Computed values

1. monoclinic Ta<sub>7</sub>S<sub>12</sub> in No. 12: r2SCAN+rVV10 elongation of the equilibrium shape 1.01, flatness of the equilibrium shape 5.55, share of the equilibrium shape on its main form of face 73 %, mean surface energy of the equilibrium shape 0.49 J/m², formation energy of a 5 nm particle -1.128 eV per atom, sphericity of the equilibrium shape 0.59